Simulation summary

According to mBEEF, LiAlS2 (space group P63/mmc) has a hole effective mass (harmonic mean over directions) of 0.812 m₀. According to WC, Sr2SiGeO6 (space group P4/mmm) (1:1 superlattice) has a hole effective mass (harmonic mean over directions) of 0.897 m₀. At the GGA-PBEsol level, YAlO3 (yttrium orthoaluminate) (space group P3m1) shows a hole effective mass (harmonic mean over directions) of 1.289 m₀, a Hill shear modulus of 36.90 GPa, a polycrystalline Young's modulus (Hill) of 98.52 GPa, an elastic tensor component C11 of 265.2 GPa and an elastic tensor component C12 of 130.8 GPa. At the optB86b-vdW level, Xe (xenon) (space group Fm-3m) (at a pressure of 4.5 GPa) shows a hole effective mass (harmonic mean over directions) of 0.756 m₀. According to r²SCAN, BeZnS2 (space group P3m1) has a hole effective mass (harmonic mean over directions) of 0.577 m₀. At the r2SCAN+D3(BJ) level, AlAsSiSe (space group P3m1) shows a hole effective mass (harmonic mean over directions) of 0.385 m₀. According to GGA-PBEsol, Bi2S3O10 (space group C2/c) (cell parameters taken from Bi2Se3O10) (remark: doubtful) has a hole effective mass (harmonic mean over directions) of 4.466 m₀. At the r²SCAN level, ScBr2Cl (space group P1) shows a hole effective mass (harmonic mean over directions) of 1.312 m₀. At the r²SCAN level, Na2LaTlI6 (space group R3) shows a hole effective mass (harmonic mean over directions) of 1.817 m₀. According to r2SCAN+rVV10, FrInS2 (space group C2/c) has a hole effective mass (harmonic mean over directions) of 1.250 m₀. According to GGA-PBEsol, Ba3SrAg4Te6 (space group Cm) has a hole effective mass (harmonic mean over directions) of 0.306 m₀, a Hill shear modulus of 18.16 GPa, a polycrystalline Young's modulus (Hill) of 47.12 GPa, a Poisson's ratio (Hill) of 0.297 and an aggregate compressional wave velocity V_P of 3.127 km/s. At the BEEF-vdW level, ScAgCdP2 (space group P3m1) shows a hole effective mass (harmonic mean over directions) of 0.186 m₀. At the DFT-LDA level, Ag2AsPN4 (space group I-4) (remark: doubtful) shows a hole effective mass (harmonic mean over directions) of 1.542 m₀. At the GGA-PBEsol level, Al5PAs3Sb (space group C2) (C2 site ordering, fraction of unlike pairs = 50%) shows a hole effective mass (harmonic mean over directions) of 0.248 m₀, a Hill shear modulus of 37.86 GPa, a polycrystalline Young's modulus (Hill) of 96.28 GPa, a largest normal-mode wavenumber at the simulation cell's Brillouin-zone center of 413.8 1/cm, an E − E(Imm2 order, 20% unlike pairs) of -2.894 meV/atom and a Poisson's ratio (Hill) of 0.271. According to GGA-PBEsol, Cu4P3S4 (space group P-1) (cell parameters taken from Cu4P3Se4) has a hole effective mass (harmonic mean over directions) of 1.377 m₀. According to BLYP+U, K2CaGeO4 (space group I-4) (remark: doubtful: it relaxed to a cell whose proportions differ from the given one's by over 8%) has a hole effective mass (harmonic mean over directions) of 4.475 m₀.